DFT results

At the r2SCAN+U+rVV10 level, Fr2MoI6 (Fm-3m) shows an energy above hull of 50 meV/atom, a states at Fermi level of 1.26 per eV per atom, an unenhanced Sommerfeld coefficient of 26.73 mJ/(mol K²), a density of 5.69 g/cm³ and a formation energy with spin-orbit coupling of -0.996 eV/atom. At the r2SCAN meta-GGA level, Y5PdGa2 (Pbam) shows an energy above hull of 50 meV/atom, a cohesive energy of 4.39 eV/atom, a states at Fermi level of 0.63 per eV per atom, an unenhanced Sommerfeld coefficient of 11.92 mJ/(mol K²) and a density of 5.58 g/cm³. According to r2SCAN meta-GGA, BiTh2N2 (I4/mmm) has an energy above hull of 0.0 meV/atom, a cohesive energy of 6.47 eV/atom, a states at Fermi level of 0.16 per eV per atom, an unenhanced Sommerfeld coefficient of 1.85 mJ/(mol K²), a density of 9.94 g/cm³ and a formation energy with spin-orbit coupling of -1.740 eV/atom. Experimentally, it has a density of 10.3 g/cm³ (U2N2Sb type, body-centered tetragonal, X-ray density). At the r2SCAN meta-GGA level, ScMg2Ru (P4mm) shows an energy above hull of 56 meV/atom, a cohesive energy of 3.66 eV/atom, a states at Fermi level of 0.45 per eV per atom, an unenhanced Sommerfeld coefficient of 4.28 mJ/(mol K²) and a density of 4.16 g/cm³. At the r2SCAN meta-GGA level, Sr2Ni5Zn12 (R-3m) shows an energy above hull of 42 meV/atom, a cohesive energy of 2.56 eV/atom, a states at Fermi level of 0.47 per eV per atom, an unenhanced Sommerfeld coefficient of 21.1 mJ/(mol K²) and a density of 7.19 g/cm³. At the r2SCAN meta-GGA level, Sc2ZrAl (I-4m2) shows an energy above hull of 66 meV/atom, a cohesive energy of 4.57 eV/atom, a states at Fermi level of 0.57 per eV per atom, an unenhanced Sommerfeld coefficient of 5.36 mJ/(mol K²) and a density of 4.01 g/cm³. At the r2SCAN meta-GGA level, tungsten diarsenide (WAs2) (C2/m) shows an energy above hull of 17 meV/atom, a cohesive energy of 4.63 eV/atom, a states at Fermi level of 0.35 per eV per atom, an unenhanced Sommerfeld coefficient of 2.43 mJ/(mol K²), a density of 10.86 g/cm³ and a formation energy with spin-orbit coupling of -0.048 eV/atom. At the r2SCAN meta-GGA level, NaNpPd2P2 (P-3m1) shows an energy above hull of 0.0 meV/atom, a cohesive energy of 4.28 eV/atom, a states at Fermi level of 0.39 per eV per atom, an unenhanced Sommerfeld coefficient of 5.52 mJ/(mol K²), a density of 7.56 g/cm³ and a formation energy with spin-orbit coupling of -0.856 eV/atom. According to r2SCAN meta-GGA, Co2NiIr (P2/m) has an energy above hull of 43 meV/atom, a cohesive energy of 5.28 eV/atom, a states at Fermi level of 1.05 per eV per atom, an unenhanced Sommerfeld coefficient of 9.92 mJ/(mol K²), a density of 12.95 g/cm³ and a formation energy with spin-orbit coupling of 0.018 eV/atom. According to r2SCAN meta-GGA, Ta4NiPt (P4/mcc) has an energy above hull of 58 meV/atom, a cohesive energy of 7.37 eV/atom, a states at Fermi level of 0.72 per eV per atom, an unenhanced Sommerfeld coefficient of 10.20 mJ/(mol K²), a density of 16.36 g/cm³ and a formation energy with spin-orbit coupling of -0.361 eV/atom. At the r2SCAN meta-GGA level, YAu2ZnGa (I-4m2) shows an energy above hull of 36 meV/atom, a cohesive energy of 3.68 eV/atom, a states at Fermi level of 0.43 per eV per atom, an unenhanced Sommerfeld coefficient of 5.10 mJ/(mol K²), a density of 10.54 g/cm³ and a formation energy with spin-orbit coupling of -0.648 eV/atom. According to r2SCAN meta-GGA, Ca3Rh7Zn2 (R-3m) has an energy above hull of 11 meV/atom, a cohesive energy of 4.39 eV/atom, a states at Fermi level of 0.70 per eV per atom, an unenhanced Sommerfeld coefficient of 19.8 mJ/(mol K²) and a density of 7.86 g/cm³. At the r2SCAN meta-GGA level, Hf2ZnC (R-3m) shows an energy above hull of 57 meV/atom, a cohesive energy of 6.10 eV/atom, a states at Fermi level of 0.44 per eV per atom, an unenhanced Sommerfeld coefficient of 4.12 mJ/(mol K²), a density of 11.27 g/cm³ and a formation energy with spin-orbit coupling of -0.651 eV/atom. At the r2SCAN meta-GGA level, Na3NpZr2S6 (C2/m) shows an energy above hull of 32 meV/atom, a cohesive energy of 4.84 eV/atom, a states at Fermi level of 0.35 per eV per atom, an unenhanced Sommerfeld coefficient of 9.8 mJ/(mol K²), a density of 4.47 g/cm³ and a formation energy with spin-orbit coupling of -1.766 eV/atom. At the r2SCAN meta-GGA level, Sc6RuRh (I4/mmm) shows an energy above hull of 55 meV/atom, a cohesive energy of 4.91 eV/atom, a states at Fermi level of 0.57 per eV per atom, an unenhanced Sommerfeld coefficient of 10.72 mJ/(mol K²) and a density of 4.70 g/cm³. At the r2SCAN meta-GGA level, Sc5Rh6In (Cmmm) shows an energy above hull of 8 meV/atom, a cohesive energy of 5.62 eV/atom, a states at Fermi level of 0.23 per eV per atom, an unenhanced Sommerfeld coefficient of 6.4 mJ/(mol K²) and a density of 8.05 g/cm³.